formula	space group	method	formation energy from the elements [eV atom⁻¹]
BeIn2Se4	No. 82	r2SCAN+rVV10	-0.75